Simulation summary

amorphous Sn77Zn23 oxide was studied in r²SCAN+rVV10 (remark: a learned potential made the glass; this method failed its lab check; its conductivities tend to be low), where its thermal conductivity at 600 K from Allen-Feldman theory equals 0.925 W/m·K. amorphous Sn-Ge-O (cation ratio Sn:Ge = 80:20) was studied in r²SCAN+rVV10 (remark: a learned potential made the glass; this method failed its lab check; its conductivities tend to be low), where its thermal conductivity at 600 K from Allen-Feldman theory equals 0.896 W/m·K. Within r²SCAN+rVV10, amorphous ZrTiLaOx (Zr:Ti:La = 50:30:20) (remark: a learned potential made the glass; this method failed its lab check; its conductivities tend to be low) is found to have a thermal conductivity at 600 K from Allen-Feldman theory of 1.12 W/m·K. amorphous Hf-La-O-N (cation ratio Hf:La = 59:41, N/(N+O) = 0.29) was studied in r²SCAN+rVV10 (remark: a learned potential made the glass; this method failed its lab check; its conductivities tend to be low), where its thermal conductivity at 600 K from Allen-Feldman theory equals 0.825 W/m·K.